HfNi3PdSb4Zr2 in Pm, #6, under biaxial strain of -1.6% in the (001) plane
functional: PBEsol+DMFT
γ: 12.95 mJ/(mol K²)

HfMoSe3Te in P3m1, #156
functional: PBEsol+DMFT
γ: 2.976 mJ/(mol K²)

S10V4Zr in P-3m1, #164, under biaxial strain of -2% in the (0001) plane
functional: PBEsol+DMFT
γ: 50.76 mJ/(mol K²)

CoRuSi2Sr2 in P-4m2, #115
functional: PBEsol+DMFT
γ: 13.524 mJ/(mol K²)

(001)-oriented CuNi2 surface in C2/c, #15, 10.1 Å slab
functional: PBEsol+DMFT
γ: 60.27 mJ/(mol K²)

C4Hf3Ti in Cmmm, #65
functional: PBEsol+DMFT
γ: 2.800 mJ/(mol K²)

Zr2NiAu3 in P4mm
functional: PBEsol+DMFT
γ: 6.438 mJ/(mol K²)

Ti4V2CN in P-3m1
functional: PBEsol+DMFT
γ: 35.936 mJ/(mol K²)

Fe2P in Pnma, #62
functional: PBEsol+DMFT
γ: 28.593 mJ/(mol K²)

FeTi4Zn in P4/mmm, #123
functional: PBEsol+DMFT
γ: 10.350 mJ/(mol K²)

PdPt3Se8 in R-3, #148
functional: PBEsol+DMFT
γ: 14.51 mJ/(mol K²)

Co3N in P-6m2
functional: PBEsol+DMFT
γ: 62.44 mJ/(mol K²)

Co6CuRuAl4 in I4mm
functional: PBEsol+DMFT
γ: 134.3 mJ/(mol K²)

CrCuGa2Ir2Ti2 in P-4m2, #115
functional: PBEsol+DMFT
γ: 43.168 mJ/(mol K²)

Co2NiRu3 in Amm2, #38, under biaxial strain of +1.5% in the (100) plane
functional: PBEsol+DMFT
γ: 37.134 mJ/(mol K²)

Cu5O8 in F-43m, #216
functional: PBEsol+DMFT
γ: 63.70 mJ/(mol K²)